We ran r2SCAN on Ga$_{2}$Rh$_{4}$CoFe (#123) and found that its absorption of a small sphere in water (400 to 700 nm) is 11 μm²/μm³ and its absorption of a small sphere in water (700 to 1350 nm) is 3.6 μm²/μm³.
When Mg2Pd4Pt2P (I4/mmm) is calculated with r2SCAN, the absorption of a small sphere in water (400 to 700 nm) is 22 μm²/μm³ and the absorption of a small sphere in water (700 to 1350 nm) is 4.7 μm²/μm³.
When GaTi$_{4}$P (#124) is calculated with r2SCAN, the absorption of a small sphere in water (400 to 700 nm) is 17 μm²/μm³ and the absorption of a small sphere in water (700 to 1350 nm) is 4.8 μm²/μm³.
When BaAu2Bi2 (P4/nmm) is calculated with r²SCAN+rVV10, the absorption of a small sphere in water (400 to 700 nm) is 17 μm²/μm³ and the absorption of a small sphere in water (700 to 1350 nm) is 5.9 μm²/μm³.
When Al$_{2}$Y$_{2}$Ca (#127) is calculated with r2SCAN, the absorption of a small sphere in water (400 to 700 nm) is 29 μm²/μm³ and the absorption of a small sphere in water (700 to 1350 nm) is 5.2 μm²/μm³.
When Al$_{4}$W$_{3}$Ge$_{2}$ (#5) is calculated with r2SCAN, the absorption of a small sphere in water (400 to 700 nm) is 8.9 μm²/μm³ and the absorption of a small sphere in water (700 to 1350 nm) is 4.4 μm²/μm³.
We ran r2SCAN on Ni7GaGe2 (I4/mmm) and found that its absorption of a small sphere in water (400 to 700 nm) is 21 μm²/μm³ and its absorption of a small sphere in water (700 to 1350 nm) is 4.0 μm²/μm³.
When SnPdSc (#189) is calculated with r2SCAN, the absorption of a small sphere in water (400 to 700 nm) is 13 μm²/μm³ and the absorption of a small sphere in water (700 to 1350 nm) is 3.8 μm²/μm³.
When Au$_{4}$Ba$_{3}$ (#71) is calculated with r2SCAN, the absorption of a small sphere in water (400 to 700 nm) is 28 μm²/μm³ and the absorption of a small sphere in water (700 to 1350 nm) is 8.6 μm²/μm³.
When Na3Tl2TaSe6 (C2/m) is calculated with r²SCAN+rVV10, the absorption of a small sphere in water (400 to 700 nm) is 20 μm²/μm³ and the absorption of a small sphere in water (700 to 1350 nm) is 12 μm²/μm³.
We ran r2SCAN on Al$_{2}$AgLaSi (#44) and found that its absorption of a small sphere in water (400 to 700 nm) is 12 μm²/μm³ and its absorption of a small sphere in water (700 to 1350 nm) is 5.1 μm²/μm³.
We ran r²SCAN+rVV10 on AgK$_{3}$Se$_{4}$ (#71) and found that its absorption of a small sphere in water (400 to 700 nm) is 4.4 μm²/μm³ and its absorption of a small sphere in water (700 to 1350 nm) is 10 μm²/μm³.
When Bi$_{2}$SnCd (#225) is calculated with r²SCAN+rVV10, the absorption of a small sphere in water (400 to 700 nm) is 5.9 μm²/μm³ and the absorption of a small sphere in water (700 to 1350 nm) is 3.0 μm²/μm³.
We ran r2SCAN on LaCuBN (P4/nmm) and found that its absorption of a small sphere in water (400 to 700 nm) is 31 μm²/μm³ and its absorption of a small sphere in water (700 to 1350 nm) is 8.1 μm²/μm³.
When Al$_{3}$GaW$_{3}$Ge$_{2}$ (#5) is calculated with r2SCAN, the absorption of a small sphere in water (400 to 700 nm) is 9.1 μm²/μm³ and the absorption of a small sphere in water (700 to 1350 nm) is 4.3 μm²/μm³.
When IrLaSr$_{2}$ (#38) is calculated with r²SCAN+rVV10, the absorption of a small sphere in water (400 to 700 nm) is 26 μm²/μm³ and the absorption of a small sphere in water (700 to 1350 nm) is 7.4 μm²/μm³.